Computed values

compound & space group & system & theory & remark & result & observed \\
\hline
Ca3PSb & Pmmn & on the lattice of Sr3PSb & GGA-PBEsol & - & optical absorption threshold at 10 per micron 1.512 eV; reflectance at 589 nm 42.37 %; optical constant n at 589 nm 4.058; extinction coefficient k at 589 nm 1.608; optical constant n at 193 nm 0.784; extinction coefficient k at 193 nm 1.690 & - \\
GePt₂S₄Se₂ & P3m1 & at the lattice parameters of SnPt₂S₄Se₂ & r2SCAN+rVV10 & - & optical absorption threshold at 10 per micron 1.430 eV; reflectance at 589 nm 44.49 %; optical constant n at 589 nm 4.058; extinction coefficient k at 589 nm 1.912; optical constant n at 193 nm 2.147; extinction coefficient k at 193 nm 1.877 & - \\
wurtzite GaAs & - & - & v2-sregTM & - & optical absorption threshold at 10 per micron 2.256 eV; reflectance at 589 nm 37.26 %; optical constant n at 589 nm 4.109; extinction coefficient k at 589 nm 0.306; optical constant n at 193 nm 1.070; extinction coefficient k at 193 nm 2.648 & GaAs (F-43m): refractive index = 3.37 (at 1600 nm) \\
Ba₅BiPO₂ & Cm & - & HSE & - & optical absorption threshold at 10 per micron 2.301 eV; reflectance at 589 nm 29.43 %; optical constant n at 589 nm 3.355; extinction coefficient k at 589 nm 0.229; optical constant n at 193 nm 1.357; extinction coefficient k at 193 nm 1.330 & - \\
TlRbHgTe & F4̄3m & - & r²SCAN & - & optical absorption threshold at 10 per micron 1.751 eV; reflectance at 589 nm 41.43 %; optical constant n at 589 nm 4.156; extinction coefficient k at 589 nm 1.341; optical constant n at 193 nm 0.581; extinction coefficient k at 193 nm 1.373 & - \\
BaLa2Nb2O9 & I4/mmm & - & TASK & - & optical absorption threshold at 10 per micron 3.964 eV; reflectance at 589 nm 14.01 %; optical constant n at 589 nm 2.196; extinction coefficient k at 589 nm 0.000; optical constant n at 193 nm 2.128; extinction coefficient k at 193 nm 1.230 & - \\
Cs2AgRhF6 & Fm-3m & - & r²SCAN & - & optical absorption threshold at 10 per micron 2.969 eV; reflectance at 589 nm 10.62 %; optical constant n at 589 nm 1.967; extinction coefficient k at 589 nm 0.001; optical constant n at 193 nm 2.055; extinction coefficient k at 193 nm 0.220 & - \\
α-PbO2-type SnO2 & Pbcn & -4.5% biaxial strain in the (100) plane & SOGGA & - & optical absorption threshold at 10 per micron 3.634 eV; reflectance at 589 nm 15.63 %; optical constant n at 589 nm 2.303; extinction coefficient k at 589 nm 0.100; optical constant n at 193 nm 2.228; extinction coefficient k at 193 nm 0.786 & unstrained SnO2 (tetragonal, P42/mnm): refractive index = 1.997 (293 K) \\
SrCaZn₂Cl₈ & I4̄ & - & GGA-PBEsol & - & optical absorption threshold at 10 per micron 4.967 eV; reflectance at 589 nm 10.64 %; optical constant n at 589 nm 1.968; extinction coefficient k at 589 nm 0.000; optical constant n at 193 nm 2.480; extinction coefficient k at 193 nm 0.561 & - \\
Ag3CuS2 & I41/a & - & r2SCAN+D4 & - & optical absorption threshold at 10 per micron 2.082 eV; reflectance at 589 nm 34.58 %; optical constant n at 589 nm 3.781; extinction coefficient k at 589 nm 0.512; optical constant n at 193 nm 1.744; extinction coefficient k at 193 nm 1.702 & - \\
cubic antiperovskite Ca3GeO & Pm-3m & at 4 GPa & r²SCAN & - & optical absorption threshold at 10 per micron 1.090 eV; reflectance at 589 nm 33.63 %; optical constant n at 589 nm 3.241; extinction coefficient k at 589 nm 1.244; optical constant n at 193 nm 1.134 & - \\
Ga₂Te₃ & I4₁md & - & HSE & - & optical absorption threshold at 10 per micron 2.962 eV; reflectance at 589 nm 24.27 %; optical constant n at 589 nm 2.941; extinction coefficient k at 589 nm 0.055; optical constant n at 193 nm 1.864; extinction coefficient k at 193 nm 2.124 & - \\
HfZrS₆ & Pm & - & HSE06+D3(BJ) & - & optical absorption threshold at 10 per micron 2.743 eV; reflectance at 589 nm 24.43 %; optical constant n at 589 nm 2.954; extinction coefficient k at 589 nm 0.015; optical constant n at 193 nm 2.295; extinction coefficient k at 193 nm 2.082 & - \\
rhombohedral Ba₂BiTaO₆ & - & at a pressure of 4 GPa & EV93 & - & optical absorption threshold at 10 per micron 3.442 eV; reflectance at 589 nm 17.43 %; optical constant n at 589 nm 2.433; extinction coefficient k at 589 nm 0.000; optical constant n at 193 nm 1.876; extinction coefficient k at 193 nm 1.502 & - \\
MoWS₂Se₂ & P2/m & - & B3PW91 & - & optical absorption threshold at 10 per micron 2.690 eV; reflectance at 589 nm 32.69 %; optical constant n at 589 nm 3.670; extinction coefficient k at 589 nm 0.000; optical constant n at 193 nm 2.674; extinction coefficient k at 193 nm 2.385 & - \\
BiTaO4 & Pnna & - & r²SCAN & - & optical absorption threshold at 10 per micron 4.246 eV; reflectance at 589 nm 17.57 %; optical constant n at 589 nm 2.443; extinction coefficient k at 589 nm 0.000; optical constant n at 193 nm 1.999; extinction coefficient k at 193 nm 1.832 & - \\
H4NiO2I2 & Pmna & at 2.5 GPa & revM06 & - & optical absorption threshold at 10 per micron 5.564 eV; reflectance at 589 nm 9.472 %; optical constant n at 589 nm 1.889; extinction coefficient k at 589 nm 0.000; extinction coefficient k at 193 nm 0.760 & - \\
BaRa₂Al₃Si₃H₃ & R3 & - & HSE & - & optical absorption threshold at 10 per micron 1.795 eV; reflectance at 589 nm 37.47 %; optical constant n at 589 nm 4.072; extinction coefficient k at 589 nm 0.568; optical constant n at 193 nm 1.146; extinction coefficient k at 193 nm 2.098 & - \\
Pd₂SnS₆ & C2/m & at the lattice parameters of Pd₂GeS₆ & r2SCAN+D3(BJ) & - & optical absorption threshold at 10 per micron 1.488 eV; reflectance at 589 nm 51.08 %; optical constant n at 589 nm 4.333; extinction coefficient k at 589 nm 2.643; optical constant n at 193 nm 1.802; extinction coefficient k at 193 nm 1.098 & - \\
BaGa4O7 & Pmn21 & - & GGA-PBEsol & - & optical absorption threshold at 10 per micron 3.963 eV; reflectance at 589 nm 10.94 %; optical constant n at 589 nm 1.988; extinction coefficient k at 589 nm 0.000; optical constant n at 193 nm 2.110; extinction coefficient k at 193 nm 0.599 & - \\
YAsO₂F₂ & P4̄m2 & - & r²SCAN & - & optical absorption threshold at 10 per micron 2.981 eV; reflectance at 589 nm 18.42 %; optical constant n at 589 nm 2.504; extinction coefficient k at 589 nm 0.000; optical constant n at 193 nm 2.155; extinction coefficient k at 193 nm 0.855 & - \\
BaZnGeS₄ & P2₁/m & - & HSE & - & optical absorption threshold at 10 per micron 4.245 eV; reflectance at 589 nm 15.49 %; optical constant n at 589 nm 2.298; extinction coefficient k at 589 nm 0.000; optical constant n at 193 nm 2.923; extinction coefficient k at 193 nm 1.311 & - \\
Ba₃SnF₂ & Cmcm & at a pressure of 1 GPa & GGA-PBEsol & - & optical absorption threshold at 10 per micron 1.028 eV; reflectance at 589 nm 43.46 %; optical constant n at 589 nm 2.557; extinction coefficient k at 589 nm 2.332; optical constant n at 193 nm 0.857; extinction coefficient k at 193 nm 0.655 & - \\
TiGeO₄ & I4̄m2 & - & r²SCAN & - & optical absorption threshold at 10 per micron 3.470 eV; reflectance at 589 nm 15.68 %; optical constant n at 589 nm 2.311; extinction coefficient k at 589 nm 0.000; optical constant n at 193 nm 2.301; extinction coefficient k at 193 nm 0.679 & - \\
CO₂ & R3̄m & at a pressure of 0.5 GPa & DD-PBE0 & doubtful: the result may have an error that comes from the set-up or the analysis & optical absorption threshold at 10 per micron 13.71 eV; reflectance at 589 nm 2.965 %; optical constant n at 589 nm 1.416; optical constant n at 193 nm 1.466 & CO2 (cubic) at ambient pressure: refractive index = 1.4 (at 589 nm, solid CO2) \\
Mg₂C₃ & C2/m & - & GGA-PBEsol & - & optical absorption threshold at 10 per micron 2.678 eV; reflectance at 589 nm 30.40 %; optical constant n at 589 nm 3.458; extinction coefficient k at 589 nm 0.000; optical constant n at 193 nm 1.621; extinction coefficient k at 193 nm 0.975 & - \\
4H-SnS2 & P63mc & at 2 GPa & DD-RSH-CAM & - & optical absorption threshold at 10 per micron 3.182 eV; reflectance at 589 nm 23.23 %; optical constant n at 589 nm 2.861; extinction coefficient k at 589 nm 0.000; optical constant n at 193 nm 3.070; extinction coefficient k at 193 nm 1.859 & SnS2 (CdI2 type, P-3m1) at ambient pressure: refractive index = 2.72 (single crystal, at 2100 nm, in the basal plane, 300 K, reflectivity) \\